Simulation summary

compound, symmetry, method, remark, result
BaVSbO6, P312, MS1, -, cell volume V 135.8 Å³; number of formula units Z 1
C2H10N2OS3W, "P21/c, no. 14", rVV10, -, cell volume V (76 atoms) 876.6 Å³; volume per atom 11.53 Å³
LiAgAl2S4, "I-4, no. 82", GGA-PBEsol, -, cell volume V 321.7 Å³; number of atoms in the cell 16
AlB5N5P, "Cm, no. 8", PBE+D3(BJ), -, cell volume V (Z = 2) 285.9 Å³
MgLaFe2Sb2, "P-3m1, no. 164", r²SCAN, doubtful, cell volume V 130.2 Å³; number of formula units Z 1; volume per atom 21.70 Å³
CoNb2O3, "P4/mmm, no. 123", GGA-PBEsol, -, cell volume V (6 atoms) 68.34 Å³; volume per atom 11.39 Å³
FeNi8Ga3, "P4/mmm, no. 123", r²SCAN, -, cell volume V (Z = 1) 134.9 Å³
AlAsSe3, C2/m, r2SCAN+rVV10, -, cell volume V 529.8 Å³; number of formula units Z 4